DFT results

Task: estimate the PBE result for MgBeSi2C3 (P6_3/mmc).
Answer: volume of the unit cell (14 atoms) 137.3 Å³ and volume per atom 9.810 Å³

Task: estimate the PBE result for CdZnSeTe (Pmm2).
Answer: unit cell volume 118.4 Å³ and number of formula units Z 1

Task: estimate the r2SCAN result for SrAl2S4 (strontium thioaluminate) (P4/nbm).
Answer: volume of the unit cell (Z = 2) 331.1 Å³

Task: estimate the rVV10 result for Tl2ZrBr6 (R-3).
Answer: volume of the conventional unit cell (hexagonal axes, Z = 3) 873.7 Å³

Task: estimate the SevenNet-0 (machine-learned potential) result for Ba2ZrRuO6 (Fm-3m).
Answer: unit cell volume (40 atoms) 572.8 Å³

Q: What does PBE give for MgCdZnS3 (P3m1)?
A: The volume of the conventional unit cell is 138.3 Å³, the number of formula units Z is 1 and the volume per atom is 23.06 Å³.

Task: estimate the PET-OMAD-S (machine-learned potential) result for TiWC (P31m).
Answer: cell volume 111.3 Å³ and number of formula units Z 3

Q: What does PBEsol give for cubic AlLaO3?
A: The cell volume is 53.65 Å³, the number of formula units Z is 1 and the volume per atom is 10.73 Å³.

Task: estimate the r2SCAN result for NiPt2AgAl4 (Pmmm).
Answer: volume of the unit cell 113.0 Å³ and number of formula units Z 1

Task: estimate the PBE+D3(BJ) result for ZrS2 (zirconium disulfide) (Fm-3m).
Answer: unit-cell volume 238.0 Å³ and number of formula units Z 4

Task: estimate the r2SCAN result for Pt3Au2Ga6Al4 (Immm).
Answer: unit cell volume (Z = 2) 533.7 Å³ and volume per atom 17.79 Å³

Task: estimate the r²SCAN+U result for MnAlW2O8 (P-1).
Answer: volume of the unit cell (Z = 2) 257.5 Å³

Task: estimate the HISS result for TiRhAl (P6_3/mmc).
Answer: volume of the conventional unit cell (6 atoms) 86.47 Å³

Task: estimate the r2SCAN result for Nb5MoCo4 (P4/mmm).
Answer: volume of the conventional unit cell 145.5 Å³, number of atoms in the cell 10 and volume per atom 14.55 Å³

Task: estimate the r²SCANh result for Li3CuO2 (Ibam).
Answer: unit-cell volume (Z = 4) 217.4 Å³

Task: estimate the r2SCAN result for ZnIn2SnO6 (R3).
Answer: unit cell volume (hexagonal axes, 30 atoms) 361.5 Å³

Q: What does r2SCAN give for ReRh2Pt2 (I4/mmm)?
A: The unit cell volume (10 atoms) is 145.1 Å³.

Q: What does PBEsol give for In5N3PAs (R3m)?
A: The volume of the conventional unit cell (hexagonal axes, Z = 3) is 583.7 Å³.

Q: What does PBE give for RuSe2 (ruthenium diselenide) (Pnnm)?
A: The volume of the unit cell is 112.0 Å³, the number of atoms in the cell is 6 and the volume per atom is 18.67 Å³.

Q: What does PET-OMAD-S (machine-learned potential) give for Ca2MgTl4Al2 (P-1)?
A: The conventional cell volume is 221.3 Å³, the number of formula units Z is 1 and the volume per atom is 24.59 Å³.

Task: estimate the r2SCAN result for BeGeO3 (Cc).
Answer: volume of the conventional unit cell 227.8 Å³ and number of formula units Z 4

Q: What does PBEsol give for Al2PAs (P-4m2)?
A: The cell volume V is 86.62 Å³, the number of formula units Z is 1 and the volume per atom is 21.65 Å³.

Task: estimate the PET-OMat-S (machine-learned potential) result for Cs9K3In2As6 (Pm).
Answer: unit-cell volume (20 atoms) 837.9 Å³ and volume per atom 41.89 Å³

Q: What does MACE-MPA-0 (machine-learned potential) give for CuTe (copper monotelluride) (P6_3/mmc)?
A: The volume of the conventional unit cell (Z = 6) is 308.7 Å³.